PBEsol run on cubic magnesium tin fluoride (MgSnF₆) [#225] (remark: without LO-TO splitting) finished: highest zone-center phonon frequency = 644 cm-1
r2SCAN+rVV10 run on monoclinic ZnGe₂Br₆ [#15] finished: volume = 29.9 Å³/atom
PBEsol+DMFT run on CoPt2Cu3 [Cmcm] finished: theoretical band gap = 0.00 eV
r2SCAN with HSE06 band edges run on Y4Al2O9 [P21/c], Zr on Y's site, site 4e at 0.28 0.09 0.81, in the growth that favours it most finished: formation energy with Fermi level in mid gap = -0.97 eV
HSE06 run on monoclinic calcium rhodium oxide (Ca₂Rh₃O₈) [#12], (100) face, terminated by Ca over 4 O, from the bulk band edges finished: surface electron affinity = 3.76 eV
r2SCAN+rVV10 with HSE06 band edges run on hexagonal molybdenum sulfide (MoS₂) [#194], point defect Re_Mo, at the allowed chemical potentials that minimize its formation energy (remark: further charges may be stable; The perfect crystal gains by a distortion that a defect or a carrier set off in another calculation, so it is probably unstable at 0 K, and these numbers are for the undistorted form) finished: formation energy with Fermi level at valence band top (charge +1) = -0.09 eV, formation energy with Fermi level at valence band top (charge -1) = 2.83 eV
HSE06+SOC run on monoclinic barium platinum sulfide (BaPt₂S₄) [#11], p-type carriers finished: highest power factor over relaxation time (300 K) = 15 ×10¹⁰ W/(m K² s), highest power factor over relaxation time (600 K) = 25 ×10¹⁰ W/(m K² s), highest power factor over relaxation time (900 K) = 29 ×10¹⁰ W/(m K² s)
r2SCAN run on orthorhombic Cr-Mn-Co compound CrMn₆Co₅ [#65] finished: plasma frequency = 2.73 eV, rms Fermi velocity = 2.29 ×10⁵ m/s, resistivity times mean free path = 17.8 ×10⁻¹⁶ Ω m², lowest plasma frequency = 2.62 eV, highest plasma frequency = 2.88 eV, resistivity times mean free path along best axis = 16.6 ×10⁻¹⁶ Ω m²
r2SCAN+rVV10 run on rhombohedral AsSb₃Se₄Te₂ [#160] finished: hole mass (harmonic mean over directions) = 0.258 m_e
r2SCAN run on Sc2MnAuC [P4/mmm], at 6 GPa (remark: not the ground state) finished: density of states within about 0.2 eV of the Fermi level = 0.430 states/eV per atom, spin polarisation near the Fermi level = 11.01 %, largest spin moment on one atom = 3.136 μB
r2SCAN+SOC run on cubic Ni-Rh compound Ni₇Rh [#225] finished: orbital moments (spins along a, Rh) = 0.049 μB
r2SCAN run on monoclinic NaTiO(PO₄) [#14] finished: bulk modulus = 97 GPa
r2SCAN+rVV10 run on monoclinic strontium protactinium scandium arsenide (Sr₂PaScAs₄) [#10] finished: energy above hull = 32 meV/atom, cohesive energy = 4.84 eV/atom, density = 5.91 g/cm³, formation energy with spin-orbit coupling = -1.452 eV/atom
r2SCAN+rVV10 run on monoclinic Mo₂SeS₃ [#11], temperature: 300 finished: lattice thermal conductivity in its best direction at 300 K by the Boltzmann equation in r2SCAN = 67.87 W/(m K), mean lattice thermal conductivity with one isotope of each element at 300 K by the Boltzmann equation in r2SCAN = 45.80 W/(m K), share of the heat-carrying phonons' scattering that is by four-phonon collisions at 300 K by the Boltzmann equation in r2SCAN = 1.8 %, free path beyond which half of the heat is carried at 300 K by the Boltzmann equation in r2SCAN = 147.6 nm, lattice thermal conductivity along a at 300 K by the Boltzmann equation in r2SCAN = 51.36 W/(m K), lattice thermal conductivity along b at 300 K by the Boltzmann equation in r2SCAN = 67.87 W/(m K)
r2SCAN's bands fitted to HSE06's (with spin-orbit coupling) run on chalcopyrite ZnSiSb₂, temperature: 600, bands: hse06, carriers: holes, doping: 19 finished: band gap of the bands used, in HSE06 with spin-orbit coupling = 0.99 eV
r2SCAN run on tetragonal Fe-Co-Ni compound FeCoNi [#123], (110) face, film 5.2 angstroms in thickness finished: net magnetic moment = 1.87 μB/atom
r2SCAN run on orthorhombic K₂EuWO₄(PO₄) [#73] finished: energy above hull = 0.0 meV/atom, cohesive energy = 5.59 eV/atom, density = 4.47 g/cm³, formation energy with spin-orbit coupling = -2.674 eV/atom
the study of a defect (r2SCAN+rVV10, against HSE06's band edges) run on triclinic Sb₈Se₉S₃ [#2], point defect Agᵢ finished: defect's formation energy in mid-gap, under the growth that favours it = 0.49 eV, interstitial's formation energy in mid-gap, from its element = 0.49 eV
r2SCAN run on AlP₀.₄₉₂As₀.₅₀₈ [#216], statistically disordered mixed crystal finished: mixing energy = 5.1 meV/atom, interaction parameter = 0.041 eV per shared site, density = 3.07 g/cm³, volume above Vegard's law = -0.1 %
r2SCAN run on hexagonal Gd-Co compound Gd₂Co₇ [#194] finished: net magnetic moment = 0.47 μB/atom; vs measured: Gd2Co7 (phase not stated): saturation moment per atom = 0.267 μB
r2SCAN+rVV10 run on triclinic C₁₃H₁₈N₄S [#2] finished: elastic constant (C45) = 0.3 GPa, elastic constant (C46) = 0.8 GPa, elastic constant (C56) = -0.5 GPa
r2SCAN run on CrMo gate electrode on amorphous HfO₂ (remark: a learned potential made the glass; this method failed a lab check: effective work function on HfO₂) finished: effective work function = 3.87 eV
r2SCAN run on tetragonal Ba-Mg-In compound Ba₂Mg₃In₅ [#115] finished: unscreened plasma energy of free electrons = 3.90 eV, least unscreened plasma energy over polarisations = 3.22 eV, lowest plasmon = 10.49 eV, plasmonic quality −ε1/ε2 at 633 nm = 0.22, sunlight absorbed by an opaque piece = 43 %, daylight through a 10 nm film = 25 %
r2SCAN run on LaRhAgSn2 [P4/nmm] finished: permittivity at 633 nm (ε1) = -1.4, permittivity at 633 nm (ε2) = 12
r2SCAN+U run on cubic nickel scandium oxide (Ni₂Sc₂O₇) [#227] finished: energy above hull = 43 meV/atom, density = 5.02 g/cm³
HSE06 run on tetragonal potassium thallium chloride (KTlCl₄) [#88] finished: theoretical least direct gap = 3.65 eV, theoretical band gap with spin-orbit coupling = 3.64 eV
HSE06 run on orthorhombic potassium thallium niobium oxide (KTl₂NbO₄) [#31] finished: theoretical band gap = 2.95 eV
PBEsol run on tetragonal hafnium telluride (Hf₅Te₄) [#87], point defect La_Hf (13-fold site), 10% La-doped finished: density of states within about 0.4 eV of the Fermi level = 0.653 states/eV per atom
HSE06 run on hexagonal SrNiO3 [P63/mmc], (10-10) surface, ending in Sr over O, from the bulk band edges finished: surface ionization energy = 5.54 eV
HSE06+D3 run on monoclinic P₂TeO₈ [#12] finished: theoretical band gap = 3.48 eV
G0W0 from r2SCAN run on SrZnSnSe4 [Ama2] finished: theoretical excess of the least direct gap over the band gap by G0W0, before the exciton = 0.05 eV
r2SCAN run on PdSi3P2 [P1] (remark: signs depend on the cell's orientation) finished: piezoelectric stress coefficient (e11) = 0.06 C/m², piezoelectric stress coefficient (e12) = 0.02 C/m², piezoelectric stress coefficient (e13) = 0.01 C/m², piezoelectric stress coefficient (e14) = -0.05 C/m², piezoelectric stress coefficient (e15) = 0.05 C/m², piezoelectric stress coefficient (e16) = -0.19 C/m²